PBE+D3 gives t-Te a volume of the unit cell (3 atoms) of 98.83 Å³ and a volume per atom of 32.94 Å³.
r²SCAN+D3(BJ) predicts that BiGa3Se6 (space group Pm) has a unit cell volume (Z = 1) of 256.4 Å³.
HSE06 gives Ba2CuZn4Ge3 (space group P-4m2) a unit cell volume of 215.1 Å³ and a number of formula units Z of 1.
PBE+D3(BJ) predicts that In2Ga4SeS5 (space group Cm) has a conventional cell volume of 568.1 Å³ and a number of atoms in the cell of 24.
MACE-MPA-0+D3(BJ) (machine-learned potential) gives Li2TaAsO6 (space group R-3) a unit-cell volume (hexagonal axes) of 293.4 Å³ and a number of formula units Z of 3.
HSE03 predicts that Sr2PdAgN (space group P4/mmm) has a unit cell volume (Z = 1) of 113.4 Å³.
PBEsol gives VB (space group Pnma) a unit cell volume (Z = 4) of 71.03 Å³.
r²SCAN+rVV10 gives ScNb2O6 (space group P42/mnm) a unit cell volume (18 atoms) of 212.6 Å³.
r²SCAN gives Hg2Zn3S4Te (space group Cm) a cell volume of 477.8 Å³ and a number of atoms in the cell of 20.
HSE06+D3 gives CO2 (space group Pbcn) a unit-cell volume of 189.7 Å³ and a number of formula units Z of 4.
r²SCAN+rVV10 predicts that Tl3VS4 (space group I-43m) has a volume of the conventional unit cell of 422.2 Å³, a number of atoms in the cell of 16 and a volume per atom of 26.39 Å³.
BLYP gives Ag2CrO4 (space group Pnma) (remark: it relaxed far from the starting structure) a volume of the unit cell (28 atoms) of 439.3 Å³ and a volume per atom of 15.69 Å³.
optB86b-vdW gives HfTi3O8 (space group Cmmm) a cell volume V of 231.6 Å³ and a number of formula units Z of 2.
r²SCAN+U predicts that NiMnRuO4 (space group Imma) has a unit cell volume (Z = 4) of 314.2 Å³.
HSE06 gives ScZrSi2P2 (space group P4mm) a unit cell volume of 102.5 Å³, a number of formula units Z of 1 and a volume per atom of 17.08 Å³.
r²SCAN+rVV10 predicts that SrPdS2 (space group Cmcm) has a unit-cell volume (16 atoms) of 368.2 Å³.
TPSS predicts that alpha-LiFeO2-type LiInO2 has a cell volume V of 175.9 Å³ and a number of formula units Z of 4.
r²SCAN predicts that A-type Dy2O3 has a unit cell volume (5 atoms) of 67.25 Å³.
r²SCAN-L gives Hf2Mo3N4 (space group P-3m1) a conventional cell volume of 104.6 Å³ and a number of atoms in the cell of 9.
r²SCAN gives CsLiCdO2 (space group P-1) a volume of the conventional unit cell (10 atoms) of 174.4 Å³.
PBEsol predicts that Ag2HgSiTe4 (space group Pmn21) has a volume of the unit cell of 488.2 Å³ and a number of atoms in the cell of 16.
PBEsol predicts that CsRbInGaO4 (space group I-4) has a volume of the unit cell of 293.9 Å³, a number of formula units Z of 2 and a volume per atom of 18.37 Å³.
PBEsol gives Pd3In2 (space group Fddd) a cell volume V of 684.4 Å³ and a number of atoms in the cell of 40.
r²SCAN+U predicts that Ca5Mn2O7 (space group P-1) has a volume of the conventional unit cell (Z = 1) of 181.2 Å³ and a volume per atom of 12.94 Å³.